With r2SCAN, we obtain for hexagonal Pt3NiFeY (P-6m2, no. 187) a cell volume V (6 atoms) of 100.3 Å³.
Calculations on tetragonal KCl2F (P4/mmm, no. 123) with LDA yield a cell volume V (4 atoms) of 88.28 Å³.
With EAM (force field), we obtain for tetragonal Cu8Ag (I4/mmm, no. 139) a cell volume V of 224.5 Å³, a number of formula units Z of 2 and a volume per atom of 12.47 Å³.
With r2SCAN, we obtain for tetragonal IrSrSi3 (I4mm, no. 107) a cell volume V of 182.2 Å³ and a number of formula units Z of 2.
With r2SCAN+SOC, we obtain for monoclinic Ga3InAs4 (Pm, no. 6) a cell volume V of 192.9 Å³ and a number of formula units Z of 1.
With PET-OMAD-S (machine-learned potential), we obtain for tetragonal In2SbAs (P4/mmm, no. 123) a cell volume V of 100.7 Å³ and a number of formula units Z of 1.
Calculations on tetragonal Ru2La2BaGe2O (P4/nmm, no. 129) with r2SCAN yield a cell volume V of 357.9 Å³, a number of atoms in the cell of 16 and a volume per atom of 22.37 Å³.
Calculations on tetragonal Pb2SeS (P-4m2, no. 115) with r2SCAN yield a cell volume V of 151.8 Å³ and a number of formula units Z of 1.